{"compound": "vacancy-ordered double perovskite Cl6Cs2Sn", "space_group": "Fm-3m", "system": "at 1.5 GPa", "method": "GGA-PBEsol", "softest optical mode frequency at q = 0 (negative if unstable) [cm^-1]": 57.07, "isotropic average of the lattice thermal conductivity tensor at 300 K [W/(m·K)]": 0.733, "Tr(κL)/3 at 300 K with zero isotopic mass variance [W/(m·K)]": 0.737}
{"compound": "hcp Sr", "space_group": "P63/mmc", "method": "AM05", "softest optical mode frequency at q = 0 (negative if unstable) [cm^-1]": 45.15}
{"compound": "ordered Hf0.5Ti0.5B", "space_group": "P4/mmm", "method": "PET-OMat-S (machine-learned potential)", "softest optical mode frequency at q = 0 (negative if unstable) [cm^-1]": 162.4}
{"compound": "CdHfCl6 (cadmium hafnium chloride)", "space_group": "R3", "method": "PBE+D3(BJ)", "softest optical mode frequency at q = 0 (negative if unstable) [cm^-1]": 40.92}
{"compound": "rhombohedral BaO3Ti", "system": "+0.5% (0001) biaxial strain", "method": "GGA-PBEsol", "softest optical mode frequency at q = 0 (negative if unstable) [cm^-1]": 163.3}
{"compound": "β′-AgMg", "system": "+3% (001) biaxial strain", "method": "LDA", "remark": "doubtful: the k-mesh, or the interpolation on it, may be too coarse", "softest optical mode frequency at q = 0 (negative if unstable) [cm^-1]": 206.2}
{"compound": "ordered Sc0.5In0.5N", "space_group": "P3m1", "method": "PET-OMat-S+D3(BJ) (machine-learned potential)", "softest optical mode frequency at q = 0 (negative if unstable) [cm^-1]": 120.1, "isotropic average of the lattice thermal conductivity tensor at 300 K [W/(m·K)]": 59.58, "phonon thermal conductivity perpendicular to the c-axis at 300 K [W/(m·K)]": 67.26, "lattice thermal conductivity in the c direction at 300 K [W/(m·K)]": 44.23, "Tr(κL)/3 at 300 K with zero isotopic mass variance [W/(m·K)]": 59.89}
{"compound": "L12 LaPd3", "space_group": "Pm-3m", "method": "MACE-MPA-0 (machine-learned potential)", "softest optical mode frequency at q = 0 (negative if unstable) [cm^-1]": 78.44}
{"compound": "α-AlF3", "space_group": "R-3c", "system": "at 10 GPa", "method": "PET-MAD-S 1.6+D3(BJ) (machine-learned potential)", "softest optical mode frequency at q = 0 (negative if unstable) [cm^-1]": 223.1, "isotropic average of the lattice thermal conductivity tensor at 300 K [W/(m·K)]": 30.19, "phonon thermal conductivity perpendicular to the c-axis at 300 K [W/(m·K)]": 25.52, "lattice thermal conductivity in the c direction at 300 K [W/(m·K)]": 39.52, "Tr(κL)/3 at 300 K with zero isotopic mass variance [W/(m·K)]": 30.19, "lab value": "AlF3 (phase not stated): thermal conductivity 0.31 W/(m K) (cross-plane, 0.194-0.544 um film on sapphire)"}
{"compound": "CaCN2", "space_group": "R-3m", "system": "+1.5% biaxial strain in the (0001) plane", "method": "GGA-PBEsol", "softest optical mode frequency at q = 0 (negative if unstable) [cm^-1]": 242.8}
{"compound": "fluorite-type H2Nb", "space_group": "Fm-3m", "system": "+2.4% [001] uniaxial strain, lateral dimensions fixed", "method": "GGA-PBEsol", "softest optical mode frequency at q = 0 (negative if unstable) [cm^-1]": 1074, "e-ph resistivity at 300 K (I ∥ ab) [μΩ cm]": 13.04, "c-axis resistivity due to electron-phonon scattering at 300 K [μΩ cm]": 11.54, "dimensionless electron–phonon coupling λel-ph": 0.409, "conduction-electron mean free path at 300 K [nm]": 6.949}
{"compound": "intermetallic NbRuCo2", "space_group": "P4/mmm", "method": "SevenNet-l3i5 (machine-learned potential)", "softest optical mode frequency at q = 0 (negative if unstable) [cm^-1]": 66.75}
{"compound": "hcp Pb", "space_group": "P63/mmc", "method": "PET-OMat-S (machine-learned potential)", "softest optical mode frequency at q = 0 (negative if unstable) [cm^-1]": 31.01}
{"compound": "half-Heusler ScPdSb", "space_group": "F-43m", "method": "GGA-PBEsol", "softest optical mode frequency at q = 0 (negative if unstable) [cm^-1]": 175.1, "isotropic average of the lattice thermal conductivity tensor at 300 K [W/(m·K)]": 14.19, "Tr(κL)/3 at 300 K with zero isotopic mass variance [W/(m·K)]": 14.58}
{"compound": "IrPdSi2 (iridium palladium silicide)", "space_group": "P4/mmm", "method": "PET-OMat-S (machine-learned potential)", "softest optical mode frequency at q = 0 (negative if unstable) [cm^-1]": 43.63}
{"compound": "zinc-blende InP", "space_group": "F-43m", "system": "under uniaxial strain of -2% in the [111] direction", "method": "PET-OMat-S+D3(BJ) (machine-learned potential)", "softest optical mode frequency at q = 0 (negative if unstable) [cm^-1]": 299.8}